Computed values

With r2SCAN, we obtain for Ca3Zn6Ga5 [Pmmn] an E_above_hull of 38 meV atom⁻¹, a cohesive energy of 2.47 eV per atom, a Fermi-level density of states of 0.27 per eV per atom, a Sommerfeld parameter γ from the bare DOS at E_F of 9.0 mJ/(mol K²) and a volumetric mass density of 5.54 g/cm³.
With r2SCAN, we obtain for Hf4N3S [P6_3/mmc] an E_above_hull of 104 meV atom⁻¹, a cohesive energy of 7.10 eV per atom, a Fermi-level density of states of 0.35 per eV per atom, a Sommerfeld parameter γ from the bare DOS at E_F of 6.64 mJ/(mol K²), a volumetric mass density of 12.69 g/cm³ and a formation energy with SOC of -1.751 eV per atom.
Calculations on La3Cr2N6 [I4/mmm] with r2SCAN yield an E_above_hull of 111 meV atom⁻¹, a cohesive energy of 5.51 eV per atom, a Fermi-level density of states of 0.37 per eV per atom, a Sommerfeld parameter γ from the bare DOS at E_F of 9.6 mJ/(mol K²) and a volumetric mass density of 6.77 g/cm³.
With r2SCAN, we obtain for Sc3Zn4Al2 [C2/m] an E_above_hull of 6 meV atom⁻¹, a cohesive energy of 3.25 eV per atom, a Fermi-level density of states of 0.54 per eV per atom, a Sommerfeld parameter γ from the bare DOS at E_F of 11.52 mJ/(mol K²) and a volumetric mass density of 4.73 g/cm³.
Calculations on ZrNiPtZn [F-43m] with r2SCAN yield an E_above_hull of 82 meV atom⁻¹, a cohesive energy of 5.03 eV per atom, a Fermi-level density of states of 0.40 per eV per atom, a Sommerfeld parameter γ from the bare DOS at E_F of 3.80 mJ/(mol K²), a volumetric mass density of 11.11 g/cm³ and a formation energy with SOC of -0.647 eV per atom.
With r2SCAN, we obtain for Cu5Au2 [C2/m] an E_above_hull of 10 meV atom⁻¹, a cohesive energy of 3.79 eV per atom, a Fermi-level density of states of 0.28 per eV per atom, a Sommerfeld parameter γ from the bare DOS at E_F of 4.55 mJ/(mol K²), a volumetric mass density of 12.7 g/cm³ and a formation energy with SOC of -0.045 eV per atom.
With r2SCAN+rVV10, we obtain for K3Pu2ZrSe6 [C2/m] an E_above_hull of 9 meV atom⁻¹, a cohesive energy of 4.44 eV per atom, a Fermi-level density of states of 0.46 per eV per atom, a Sommerfeld parameter γ from the bare DOS at E_F of 13.1 mJ/(mol K²), a volumetric mass density of 5.67 g/cm³ and a formation energy with SOC of -1.727 eV per atom.
With r2SCAN, we obtain for BaPdInGe2 [I4mm] an E_above_hull of 51 meV atom⁻¹, a cohesive energy of 3.83 eV per atom, a Fermi-level density of states of 0.34 per eV per atom, a Sommerfeld parameter γ from the bare DOS at E_F of 3.95 mJ/(mol K²) and a volumetric mass density of 7.07 g/cm³.
Calculations on MgPd2Zn2 [P4/mbm] with r2SCAN yield an E_above_hull of 85 meV atom⁻¹, a cohesive energy of 3.06 eV per atom, a Fermi-level density of states of 0.32 per eV per atom, a Sommerfeld parameter γ from the bare DOS at E_F of 3.80 mJ/(mol K²) and a volumetric mass density of 7.91 g/cm³.
With r2SCAN, we obtain for PdAuGa4 [I4_1/amd] an E_above_hull of 3 meV atom⁻¹, a cohesive energy of 3.49 eV per atom, a Fermi-level density of states of 0.35 per eV per atom, a Sommerfeld parameter γ from the bare DOS at E_F of 4.98 mJ/(mol K²), a volumetric mass density of 8.91 g/cm³ and a formation energy with SOC of -0.351 eV per atom.
With r2SCAN, we obtain for Pd8InGe2 [C2/m] an E_above_hull of 68 meV atom⁻¹, a cohesive energy of 4.33 eV per atom, a Fermi-level density of states of 0.37 per eV per atom, a Sommerfeld parameter γ from the bare DOS at E_F of 9.6 mJ/(mol K²) and a volumetric mass density of 10.49 g/cm³.
Calculations on Ca4LaS5 [I4/mmm] with r2SCAN yield an E_above_hull of 28 meV atom⁻¹, a cohesive energy of 5.13 eV per atom, a Fermi-level density of states of 0.16 per eV per atom, a Sommerfeld parameter γ from the bare DOS at E_F of 3.7 mJ/(mol K²) and a volumetric mass density of 3.22 g/cm³.